Computed values

Crystal	Symmetry	System	Functional	Remark	Result
Sc8As4S3	C2/m	-	r2SCAN	-	elastic constant (C44) 48.5 GPa; elastic constant (C55) 47.7 GPa; elastic constant (C66) 45.9 GPa; elastic constant (C15) -0.6 GPa; elastic constant (C25) 1.4 GPa; elastic constant (C35) -0.1 GPa
Ca4PS2	Cmcm	-	r2SCAN+rVV10	-	energy of formation -1.8 eV per atom
GeV2S4	Fd-3m	(100) surface	r2SCAN	-	work function 4.7 eV
RbAuBr2Cl	C2/m	-	r2SCAN+rVV10	-	elastic constant (C11) 30.9 GPa; elastic constant (C12) 11.3 GPa; elastic constant (C13) 18.0 GPa; elastic constant (C22) 35.5 GPa; elastic constant (C23) 18.2 GPa; elastic constant (C33) 21.2 GPa
TiMnPt2	I4/mmm	-	HSE12s	-	lowest optical phonon at the zone centre (negative if imaginary) 92.28 cm⁻¹
CsKNaAs	P-3m1	at the lattice parameters of CsKNaP	MACE-MPA-0 (machine-learned potential)	-	lowest optical phonon at the zone centre (negative if imaginary) 31.39 cm⁻¹
HoSI	Pmmn	-	r2SCAN+rVV10	-	bulk modulus 22 GPa
a-ZrO2/crystalline Ir3Nb interface, with 7 interfacial O atoms per nm²	-	-	r2SCAN with HSE06 band edges	a learned potential made the glass; doubtful	hole barrier 2.597 eV